{"formula": "ordered La3AsSe1.5S0.5", "sg": "C2, monoclinic", "xc": "PET-OMat-S (machine-learned potential)", "lowest zone-centre optic mode frequency (negative when imaginary) [cm⁻¹]": 72.94}